Simulation summary

compound & symmetry & functional & volume of the unit cell [Å³] & number of formula units Z \\
\hline
CuSbSe & No. 60 & r2SCAN+rVV10 & 585.4 & 8 \\